DFT results

[HISS] monoclinic Cr5KS8 [C2/m], neutral V_S (site 2 of 4), supercell of 28 atoms (remark: not the ground state; doubtful): calculated widest DOS gap near the Fermi level EF = 0.579 eV